First-principles data

## La$_{2}$CoCu (space group P4/mmm)
r2SCAN results
quadrupole coupling size (Co): 4.08 MHz
highest NQR line (Co): 0.875 MHz
field gradient Vzz (Cu): -1.23 ×10²¹ V/m²
field gradient's asymmetry (Cu): 0.00
quadrupole coupling size (Cu): 6.53 MHz
highest NQR line (Cu): 3.27 MHz

## Ba$_{2}$CrSbO$_{6}$ (space group Fm-3m), +1.5% biaxial strain in the (111) plane
N12 results
volume: 13.1 Å³ per atom